compound  space group  theory  result
rhombohedral Mn(SO4)2  R3  r²SCAN+U  effective DOS N_v (T = 300 K) 7.7e+20 per cm³; energy separation to the next valence band of the same spin 0.00 eV; E_VBM − E_VBM(opposite spin) 0.13 eV
Rb2KTiCl6  Immm  r²SCAN+U+rVV10  effective DOS N_v (T = 300 K) 1.3e+20 per cm³; energy separation to the next valence band of the same spin 1.81 eV; E_VBM − E_VBM(opposite spin) 1.83 eV
trigonal LaH2I  P-3m1  r²SCAN+rVV10  effective DOS N_v (T = 300 K) 7.7e+19 per cm³; energy offset between the first and second valence bands 0.42 eV
monoclinic KYbW2O8  C2/c  r2SCAN meta-GGA  effective DOS N_v (T = 300 K) 2.9e+20 per cm³; energy separation to the next valence band of the same spin 0.00 eV; E_VBM − E_VBM(opposite spin) 0.25 eV
CsFe3(SeO3)2F6  P-3m1  r²SCAN+U  effective DOS N_v (T = 300 K) 8.6e+19 per cm³; energy separation to the next valence band of the same spin 0.01 eV; E_VBM − E_VBM(opposite spin) 0.18 eV